{"formula": "orthorhombic BaBiO2I", "sg": "#63", "xc": "r²SCAN", "vib. entropy (50 K) [J/(mol K)]": 32.5, "vib. entropy (100 K) [J/(mol K)]": 75.0, "vib. entropy (200 K) [J/(mol K)]": 136.5, "vib. entropy (298 K) [J/(mol K)]": 179.0, "vib. entropy (600 K) [J/(mol K)]": 261.0, "vib. entropy (1000 K) [J/(mol K)]": 323.5}
{"formula": "monoclinic sodium aluminum molybdate (NaAlMo2O8)", "sg": "#15", "xc": "r²SCAN", "vib. entropy (50 K) [J/(mol K)]": 20, "vib. entropy (100 K) [J/(mol K)]": 67, "vib. entropy (200 K) [J/(mol K)]": 163, "vib. entropy (298 K) [J/(mol K)]": 242, "vib. entropy (600 K) [J/(mol K)]": 414, "vib. entropy (1000 K) [J/(mol K)]": 557}
{"formula": "cubic niobium monoxide (NbO)", "sg": "#221", "xc": "r²SCAN", "vib. entropy (50 K) [J/(mol K)]": 1.4, "vib. entropy (100 K) [J/(mol K)]": 8.8, "vib. entropy (200 K) [J/(mol K)]": 26.0, "vib. entropy (298 K) [J/(mol K)]": 40.4, "vib. entropy (600 K) [J/(mol K)]": 71.2, "vib. entropy (1000 K) [J/(mol K)]": 95.8, "expt.": "standard entropy 48.1 J/(mol K) (298 K)"}
{"formula": "rhombohedral La6PtO12", "sg": "#148", "xc": "r²SCAN", "vib. entropy (50 K) [J/(mol K)]": 38, "vib. entropy (100 K) [J/(mol K)]": 131, "vib. entropy (200 K) [J/(mol K)]": 317, "vib. entropy (298 K) [J/(mol K)]": 466, "vib. entropy (600 K) [J/(mol K)]": 766, "vib. entropy (1000 K) [J/(mol K)]": 1001}
{"formula": "Ag4CdGe2S7", "sg": "Cc", "xc": "r²SCAN", "vib. entropy (50 K) [J/(mol K)]": 109, "vib. entropy (100 K) [J/(mol K)]": 225, "vib. entropy (200 K) [J/(mol K)]": 402, "vib. entropy (298 K) [J/(mol K)]": 525, "vib. entropy (600 K) [J/(mol K)]": 759, "vib. entropy (1000 K) [J/(mol K)]": 934}
{"formula": "Mg2Al17", "sg": "R-3m", "xc": "r²SCAN", "vib. entropy (50 K) [J/(mol K)]": 49, "vib. entropy (100 K) [J/(mol K)]": 167, "vib. entropy (200 K) [J/(mol K)]": 393, "vib. entropy (298 K) [J/(mol K)]": 559, "vib. entropy (600 K) [J/(mol K)]": 872, "vib. entropy (1000 K) [J/(mol K)]": 1112}
{"formula": "orthorhombic Ba2GeS4", "sg": "#62", "xc": "r2SCAN+rVV10", "vib. entropy (50 K) [J/(mol K)]": 42.7, "vib. entropy (100 K) [J/(mol K)]": 104.3, "vib. entropy (200 K) [J/(mol K)]": 196.0, "vib. entropy (298 K) [J/(mol K)]": 257.6, "vib. entropy (600 K) [J/(mol K)]": 374.5, "vib. entropy (1000 K) [J/(mol K)]": 462.7}
{"formula": "monoclinic CrSbS4", "sg": "#12", "xc": "r2SCAN+rVV10", "vib. entropy (50 K) [J/(mol K)]": 11.4, "vib. entropy (100 K) [J/(mol K)]": 40.2, "vib. entropy (200 K) [J/(mol K)]": 105.0, "vib. entropy (298 K) [J/(mol K)]": 154.8, "vib. entropy (600 K) [J/(mol K)]": 253.2, "vib. entropy (1000 K) [J/(mol K)]": 328.2}